- GaNi$_6$Si in P4/mmm: r²SCAN with spin–orbit coupling magnetocrystalline anisotropy energy -0.0005 meV per magnetic atom, spin magnetization μ₀M 0.17 T